DFT results

Task: estimate the r²SCAN+rVV10 shifted to the HSE06 gap result for KGa3Br8 (space group C2/m).
Answer: refractive index at long wavelengths 1.84, electronic permittivity 3.40, refractive index at 589 nm 1.90, birefringence at long wavelengths 0.054, birefringence at 589 nm 0.062 and Abbe number 22

Task: estimate the r²SCAN+rVV10 shifted to the HSE06 gap result for RbCaSb (space group P4/nmm).
Answer: refractive index at long wavelengths 2.44, electronic permittivity 5.96, refractive index at 589 nm 2.88, birefringence at long wavelengths 0.014, birefringence at 589 nm 0.031 and onset of direct absorption at 1 per μm 2.39 eV

Task: estimate the r²SCAN shifted to the HSE06 gap result for Ba2NF (space group Fd-3m).
Answer: refractive index at long wavelengths 2.18, electronic permittivity 4.76, refractive index at 589 nm 2.45, onset of direct absorption at 1 per μm 2.17 eV, theoretical onset above band gap 0.42 eV and onset of direct absorption at 10 per μm 3.01 eV

Task: estimate the r²SCAN+rVV10 shifted to the HSE06 gap result for Rb2ThCl4F2 (space group C2/m).
Answer: refractive index at long wavelengths 1.64, electronic permittivity 2.70, refractive index at 589 nm 1.66, birefringence at long wavelengths 0.073, birefringence at 589 nm 0.080 and Abbe number 49

Task: estimate the r²SCAN shifted to the HSE06 gap result for CsPmMo2O8 (space group P-3m1).
Answer: refractive index at long wavelengths 1.75, electronic permittivity 3.08, refractive index at 589 nm 1.79, birefringence at long wavelengths 0.037, birefringence at 589 nm 0.038 and Abbe number 31

Q: What does r²SCAN+rVV10 shifted to the HSE06 gap give for C14H20O5 (space group P2_1)?
A: The refractive index at long wavelengths is 1.67, the electronic permittivity is 2.78, the refractive index at 589 nm is 1.69, the birefringence at long wavelengths is 0.101, the birefringence at 589 nm is 0.114 and the Abbe number is 40.

Q: What does r²SCAN+U shifted to the HSE06 gap give for TiW(PO4)3 (space group R3c)?
A: The refractive index at long wavelengths is 1.90, the electronic permittivity is 3.62, the refractive index at 589 nm is 2.09, the birefringence at long wavelengths is 0.011, the birefringence at 589 nm is 0.180 and the onset of direct absorption at 1 per μm is 2.05 eV.

Task: estimate the r²SCAN shifted to the HSE06 gap result for Ag9BS6 (space group P1).
Answer: refractive index at long wavelengths 2.89, electronic permittivity 8.33, refractive index at 589 nm 3.14, birefringence at long wavelengths 0.045, birefringence at 589 nm 0.134 and onset of direct absorption at 1 per μm 1.30 eV

Task: estimate the r²SCAN+rVV10 shifted to the HSE06 gap result for FrRbSb3 (space group Fmmm).
Answer: refractive index at long wavelengths 3.37, electronic permittivity 11.3, refractive index at 589 nm 2.84, birefringence at long wavelengths 1.794, birefringence at 589 nm 1.159 and onset of direct absorption at 1 per μm 0.38 eV

Q: What does r²SCAN shifted to the HSE06 gap give for CaNpO4 (calcium neptunate) (space group C2/m)?
A: The refractive index at long wavelengths is 2.29, the electronic permittivity is 5.23, the refractive index at 589 nm is 2.43, the birefringence at long wavelengths is 0.432, the birefringence at 589 nm is 0.589 and the onset of direct absorption at 1 per μm is 2.68 eV.

Q: What does r²SCAN+rVV10 shifted to the HSE06 gap give for SrSb2O4 (space group C2/m)?
A: The refractive index at long wavelengths is 2.01, the electronic permittivity is 4.04, the refractive index at 589 nm is 2.08, the birefringence at long wavelengths is 0.125, the birefringence at 589 nm is 0.147 and the Abbe number is 21.

Task: estimate the r²SCAN+rVV10 shifted to the HSE06 gap result for CsLaSiSe4 (space group P2_1).
Answer: refractive index at long wavelengths 2.29, electronic permittivity 5.26, refractive index at 589 nm 2.42, birefringence at long wavelengths 0.084, birefringence at 589 nm 0.114 and Abbe number 13

Q: What does r²SCAN+U shifted to the HSE06 gap give for Co5AlO8 (space group R-3m)?
A: The refractive index at long wavelengths is 2.26, the electronic permittivity is 5.12, the refractive index at 589 nm is 2.38, the birefringence at long wavelengths is 0.020, the birefringence at 589 nm is 0.015 and the Abbe number is 14.

Q: What does r²SCAN+U shifted to the HSE06 gap give for Ag2CoGaF7 (space group Imma)?
A: The refractive index at long wavelengths is 1.60, the electronic permittivity is 2.55, the refractive index at 589 nm is 1.61, the birefringence at long wavelengths is 0.006, the birefringence at 589 nm is 0.007 and the Abbe number is 47.

Q: What does r²SCAN+U shifted to the HSE06 gap give for ZnNi9O10 (space group P-1)?
A: The refractive index at long wavelengths is 2.17, the electronic permittivity is 4.73, the refractive index at 589 nm is 2.24, the birefringence at long wavelengths is 0.002, the birefringence at 589 nm is 0.002 and the Abbe number is 25.

Task: estimate the r²SCAN shifted to the HSE06 gap result for RbTl(SH)2 (space group I4/m).
Answer: refractive index at long wavelengths 2.15, electronic permittivity 4.63, refractive index at 589 nm 2.28, birefringence at long wavelengths 0.043, birefringence at 589 nm 0.040 and Abbe number 11

Task: estimate the r²SCAN shifted to the HSE06 gap result for Zr6SnO2F22 (space group P63mc).
Answer: refractive index at long wavelengths 1.73, electronic permittivity 2.99, refractive index at 589 nm 1.75, birefringence at long wavelengths 0.052, birefringence at 589 nm 0.056 and Abbe number 50

Q: What does r²SCAN shifted to the HSE06 gap give for BaCeNiS3 (space group Cmcm)?
A: The refractive index at long wavelengths is 3.20, the electronic permittivity is 10.2, the refractive index at 589 nm is 3.00, the birefringence at long wavelengths is 0.870, the birefringence at 589 nm is 0.368 and the onset of direct absorption at 1 per μm is 1.11 eV.

Task: estimate the r²SCAN shifted to the HSE06 gap result for K2NaAsO4 (space group P2_1/m).
Answer: refractive index at long wavelengths 1.58, electronic permittivity 2.50, refractive index at 589 nm 1.60, birefringence at long wavelengths 0.019, birefringence at 589 nm 0.020 and Abbe number 54

Task: estimate the r²SCAN shifted to the HSE06 gap result for K2YPuO4 (space group P2/m).
Answer: refractive index at long wavelengths 1.91, electronic permittivity 3.63, refractive index at 589 nm 1.98, birefringence at long wavelengths 0.158, birefringence at 589 nm 0.216 and onset of direct absorption at 1 per μm 2.69 eV

Q: What does r²SCAN shifted to the HSE06 gap give for Cs2RbGa9 (space group I-4m2)?
A: The refractive index at long wavelengths is 5.02, the electronic permittivity is 25.2, the refractive index at 589 nm is 4.67, the birefringence at long wavelengths is 0.750, the birefringence at 589 nm is 1.348 and the onset of direct absorption at 1 per μm is 0.76 eV.

Q: What does r²SCAN+rVV10 shifted to the HSE06 gap give for CO2 (carbon dioxide) (space group P4_2/mnm)?
A: The refractive index at long wavelengths is 1.51, the electronic permittivity is 2.28, the refractive index at 589 nm is 1.52, the birefringence at long wavelengths is 0.251, the birefringence at 589 nm is 0.261 and the Abbe number is 68.
As measured, CO2 (solid, Pa-3) has a refractive index of 1.41 (at 589 nm).

Q: What does r²SCAN+U shifted to the HSE06 gap give for Mn2VO4 (space group Cm)?
A: The refractive index at long wavelengths is 2.87, the electronic permittivity is 8.26, the refractive index at 589 nm is 2.24, the birefringence at long wavelengths is 0.491, the birefringence at 589 nm is 0.568 and the onset of direct absorption at 1 per μm is 1.19 eV.

Task: estimate the r²SCAN shifted to the HSE06 gap+SOC result for Ba2SrTe3 (space group Immm).
Answer: refractive index at long wavelengths 2.33, electronic permittivity 5.43, refractive index at 589 nm 2.54, birefringence at long wavelengths 0.003, birefringence at 589 nm 0.007 and onset of direct absorption at 1 per μm 2.55 eV